compound, space group, system, functional, remark, result
InAlAs2, R3m, arsenic-on-aluminum antisite defect, r2SCAN+rVV10 with HSE06 band edges, -, ε(+2/+1) − Ev 0.08 eV; Ec − ε(+2/+1) 1.31 eV; ε(+1/0) − Ev 0.50 eV; donor ionization energy (+1/0) 0.89 eV
orthorhombic praseodymium borate, -, "chlorine substitutional on oxygen, site 4c at 0.1 0.25 0.57", r2SCAN with HSE06 band edges, 4f levels left out, ε(+1/-1) − Ev 4.39 eV; Ec − ε(+1/-1) 1.95 eV
CdZnS2, Pna21, interstitial S, HSE06, -, ε(+2/+1) − Ev 0.48 eV; Ec − ε(+2/+1) 2.21 eV; ε(+1/0) − Ev 0.61 eV; donor ionization energy (+1/0) 2.08 eV
Ba2WO5, Pnma, "oxygen vacancy, site 4a at 0 0 0", DD-RSH-CAM, further charges may be stable, ε(+2/+1) − Ev 4.57 eV; Ec − ε(+2/+1) 1.08 eV; ε(+1/0) − Ev 4.93 eV; donor ionization energy (+1/0) 0.72 eV